Simulation summary

Within GGA-PBEsol, LaCo2Si (R-3m) is found to have a unit-cell volume (hexagonal axes, Z = 3) of 201.1 Å³. SiC (Pnnm) was studied in r²SCAN, where its unit-cell volume equals 86.62 Å³ and its number of atoms in the cell equals 8. Ru₃PtCu₂Al₂ intermetallic (Fmmm) was studied in BEEF-vdW, where its unit-cell volume (32 atoms) equals 434.6 Å³. TaI₂Cl₂ (Immm) was studied in r2SCAN+D4, where its conventional cell volume (Z = 4) equals 621.6 Å³. Within r²SCAN, TaCo₂Al₃ intermetallic (P4/mmm) is found to have a unit-cell volume (6 atoms) of 77.76 Å³. Within PBEsol+D3(BJ), ordered AlTe₀.₅Se₀.₅ (R3m) is found to have a cell volume (hexagonal axes, 12 atoms) of 313.5 Å³. Within r2SCAN+D3(BJ)-ATM, ZnInNO (Pca21) is found to have a conventional cell volume (16 atoms) of 217.3 Å³ and a volume per atom of 13.58 Å³. Ra(PF6)2 (P-4m2) was studied in r2SCAN+rVV10, where its unit-cell volume (Z = 1) equals 231.0 Å³.